DFT-r2SCAN gives Y2NiCu2 [C2/m, #12] a real part ε1 of the complex permittivity for 633 nm light of -7.1 and an imaginary part of the dielectric constant at a wavelength of 633 nm of 18. r2SCAN+rVV10 gives Sr2ZnP [Amm2, #38] an elastic constant C11 of 75.0 GPa, an elastic constant C12 of 28.0 GPa, an elastic constant C13 of 27.5 GPa, an elastic constant C22 of 80.9 GPa, an elastic constant C23 of 23.0 GPa and an elastic constant C33 of 73.3 GPa. r2SCAN + SOC predicts that CuSbAs2 [I-42d, #122] (remark: The undoped crystal's own electrons and holes change the coefficient by 10 μV/K or more up to 10²⁰ per cm³ at 300 K, up to 10²⁰ at 600 K and up to 10²¹ at 900 K, and the second set's often at heavier doping and lower temperature too. Those values hang on the overlap, and on giving electrons and holes the same relaxation time. r2SCAN can close a real gap. HSE06 gives these bands no gap) has an intrinsic σ/τ at 300 K of 35 ×10¹⁸ per Ω m s, an intrinsic σ/τ at 600 K of 42 ×10¹⁸ per Ω m s and an intrinsic σ/τ at 900 K of 51 ×10¹⁸ per Ω m s. rev-vdW-DF2 predicts that LiAsO2 [P4/nmm] has a median optical transition energy of 3.255 eV.